Simulation summary

At the HSE06 level, the Ca_Al-Ge_Al associate in wurtzite aluminum nitride (space group P63mc, No. 186) shows a pair binding energy for Ca_Al^+1 + Ge_Al^+1 -> (Ca_Al–Ge_Al)^+2 (positive if bound) of -0.14 eV, a pair binding energy for Ca_Al^0 + Ge_Al^+1 -> (Ca_Al–Ge_Al)^+1 (positive if bound) of 0.22 eV, a pair binding energy for Ca_Al^-1 + Ge_Al^+1 -> (Ca_Al–Ge_Al)^0 (positive if bound) of 0.59 eV and a pair binding energy for Ca_Al^-1 + Ge_Al^-1 -> (Ca_Al–Ge_Al)^-2 (positive if bound) of -0.15 eV. According to PBE0, the Sr_Hf-Ta_Hf associate in HZO (space group Pc, No. 7) (an ordered alloy) (remark: Sr_Hf–Ta_Hf(-6) can rearrange into a lower defect; some electrons of Sr_Hf–Ta_Hf(-6) may be the host's own; Sr_Hf–Ta_Hf(-6) may not be converged; some electrons of Ta_Hf(-4) may be the host's own) has a pair binding energy for Sr_Hf^-2 + Ta_Hf^-4 -> (Sr_Hf–Ta_Hf)^-6 (positive if bound) of -0.72 eV. According to PBE0, Fe on Ga's site next to Li on Ga's site in beta-Ga2O3 (space group C2/m) has a pair binding energy for Fe_Ga^+1 + Li_Ga^+1 -> (Fe_Ga–Li_Ga)^+2 (positive if bound) of 0.02 eV, a pair binding energy for Fe_Ga^0 + Li_Ga^+1 -> (Fe_Ga–Li_Ga)^+1 (positive if bound) of 0.27 eV, a pair binding energy for Fe_Ga^0 + Li_Ga^0 -> (Fe_Ga–Li_Ga)^0 (positive if bound) of 0.23 eV, a pair binding energy for Fe_Ga^0 + Li_Ga^-1 -> (Fe_Ga–Li_Ga)^-1 (positive if bound) of 0.27 eV and a pair binding energy for Fe_Ga^0 + Li_Ga^-2 -> (Fe_Ga–Li_Ga)^-2 (positive if bound) of 0.09 eV. According to HSE06, the La_Al-V_Al associate in α-alumina (remark: La_Al–v_Al(-3) may not be converged; La_Al–v_Al can rearrange into a lower defect; v_Al can rearrange into a lower defect) has a pair binding energy for La_Al^0 + V_Al^-3 -> (La_Al–V_Al)^-3 (positive if bound) of 0.76 eV. According to HSE06, C on Si's site next to interstitial Na in diamond cubic Si (space group Fd-3m) (remark: the host may rearrange around C_Si–Na_i(-1)) has a pair binding energy for Fermi energy at the conduction band edge (positive if bound) of 0.11 eV. At the r2SCAN level, Al on Ga's site next to Al on Zn's site in InGaZnO4 (space group P2/m) (an ordered alloy) shows a pair binding energy for Al_Ga^0 + Al_Zn^+1 -> (Al_Ga–Al_Zn)^+1 (positive if bound) of 0.00 eV. At the HSE06 level, the Ge_Y-Hf_Y associate in cubic yttrium oxide shows a pair binding energy for Ge_Y^+1 + Hf_Y^+1 -> (Ge_Y–Hf_Y)^+2 (positive if bound) of -0.08 eV and a pair binding energy for Ge_Y^-1 + Hf_Y^+1 -> (Ge_Y–Hf_Y)^0 (positive if bound) of 0.58 eV. At the HSE06 level, the P_Si-H_i associate in sinoite (disilicon dinitride oxide) shows a pair binding energy for Fermi energy at mid-gap (positive if bound) of 0.42 eV and a pair binding energy for neutral defects (positive if bound) of 3.63 eV. At the PBE0 level, the Ga_In-O_i associate in bixbyite indium oxide shows a pair binding energy for Ga_In^0 + O_i^+2 -> (Ga_In–O_i)^+2 (positive if bound) of 0.62 eV, a pair binding energy for Ga_In^0 + O_i^+1 -> (Ga_In–O_i)^+1 (positive if bound) of 0.54 eV and a pair binding energy for Ga_In^0 + O_i^0 -> (Ga_In–O_i)^0 (positive if bound) of 0.45 eV. At the r2SCAN level, the Ta_Sn-Zn_Sn associate in cassiterite (tin dioxide) shows a pair binding energy for Ta_Sn^+1 + Zn_Sn^0 -> (Ta_Sn–Zn_Sn)^+1 (positive if bound) of 0.25 eV, a pair binding energy for Ta_Sn^+1 + Zn_Sn^-1 -> (Ta_Sn–Zn_Sn)^0 (positive if bound) of 0.86 eV and a pair binding energy for Ta_Sn^+1 + Zn_Sn^-2 -> (Ta_Sn–Zn_Sn)^-1 (positive if bound) of 1.36 eV. At the r2SCAN level, the As_N-Si_Ga associate in α-gallium nitride shows a pair binding energy for As_N^0 + Si_Ga^+1 -> (As_N–Si_Ga)^+1 (positive if bound) of -0.08 eV. According to HSE06, the As_Si-Be_Si associate in 4H-silicon carbide (space group P63mc, No. 186) has a pair binding energy for Fermi energy at the valence band edge (positive if bound) of 0.21 eV, a pair binding energy for Fermi energy at mid-gap (positive if bound) of 0.98 eV, a pair binding energy for Fermi energy at the conduction band edge (positive if bound) of 0.98 eV and a pair binding energy for neutral defects (positive if bound) of 3.35 eV. According to HSE06, the S_As-S_As associate in zinc-blende gallium arsenide (remark: the host may rearrange around S_As–S_As(0)) has a pair binding energy for Fermi energy at the conduction band edge (positive if bound) of 0.12 eV and a pair binding energy for neutral defects (positive if bound) of 0.12 eV. According to HSE06, the Mg_Hf-V_O associate in o-hafnium oxide (space group Pca21, No. 29) (remark: the host may rearrange around Mg_Hf–v_O(+2); the host may rearrange around Mg_Hf(+1)) has a pair binding energy for Fermi level at the host's own trapped hole's level (positive if bound) of 1.13 eV. According to PBE0, Li on Be's site next to a vacancy of O in wurtzite BeO (space group P63mc) (remark: Li_Be–v_O(-3) is lower with its parts further apart) has a pair binding energy for Li_Be^-1 + V_O^-2 -> (Li_Be–V_O)^-3 (positive if bound) of -1.01 eV. At the r2SCAN level, the V_Si-O_i associate in beta-silicon nitride (remark: v_Si–O_i can rearrange into a lower defect; v_Si can rearrange into a lower defect) shows a pair binding energy for V_Si^-2 + O_i^-1 -> (V_Si–O_i)^-3 (positive if bound) of 1.08 eV. According to r2SCAN, the Si_Ge-Li_i associate in diamond-cubic germanium (space group Fd-3m, No. 227) has a pair binding energy for Si_Ge^0 + Li_i^+1 -> (Si_Ge–Li_i)^+1 (positive if bound) of -0.02 eV. According to r2SCAN, the Al_Zr-Ca_Zr associate in baddeleyite (zirconia) (remark: the host may rearrange around Al_Zr–Ca_Zr(0); the host may rearrange around Ca_Zr(0)) has a pair binding energy for Al_Zr^0 + Ca_Zr^0 -> (Al_Zr–Ca_Zr)^0 (positive if bound) of 1.08 eV. According to r2SCAN, the C_O-K_i associate in quartz (silica) (space group P3221, No. 154) (remark: C_O–K_i(+2) may not be converged) has a pair binding energy for C_O^+1 + K_i^+1 -> (C_O–K_i)^+2 (positive if bound) of 0.25 eV. According to r2SCAN, the Sn_Ge-V_Ge associate in zinc-blende SiGe (an ordered alloy) (remark: Sn_Ge–v_Ge(-2) can rearrange into a lower defect; Sn_Ge(0) can rearrange into a lower defect; v_Ge(-2) can rearrange into a lower defect) has a pair binding energy for Sn_Ge^0 + V_Ge^-2 -> (Sn_Ge–V_Ge)^-2 (positive if bound) of 0.26 eV. At the HSE06 level, the C_S-Ta_W associate in tungstenite (tungsten disulfide) (space group P63/mmc, No. 194) shows a pair binding energy for C_S^0 + Ta_W^-1 -> (C_S–Ta_W)^-1 (positive if bound) of -0.21 eV and a pair binding energy for C_S^-1 + Ta_W^-1 -> (C_S–Ta_W)^-2 (positive if bound) of -0.81 eV.